First-principles data

Calculations on MoCoSi (F-43m) with PBEsol (remark: another spin order may be lower) yield a magnetic moment of 0.52 μB/formula unit.